[DFT (r2SCAN)] monoclinic Sc3Sb2O2 in C2/m: interband ε2 (3 eV) = 12, interband ε2 (5 eV) = 7.2
[DFT (r2SCAN)] tetragonal TcK3H8 in I-42m: electron mass (in the ab plane) = 2.0 m_e, electron mass (along c) = 0.97 m_e
[r2SCAN+U] CaCoSnO4 in Imma: largest spin moment within a sphere = 2.63 μB, best other order less best altermagnet = -2.5 meV per magnetic atom
[DFT (r2SCAN)] monoclinic Zn2CoY8 in C2/m: field gradient Vzz (Co) = -1.67 ×10²¹ V/m², field gradient's asymmetry (Co) = 0.57, quadrupole coupling size (Co) = 16.9 MHz, highest NQR line (Co) = 3.51 MHz, field gradient Vzz (Zn) = -4.20 ×10²¹ V/m², field gradient's asymmetry (Zn) = 0.59